Cs2NiAs2 (Pnma, #62) by DFT-r2SCAN → total magnetic moment 0.00 μB per formula unit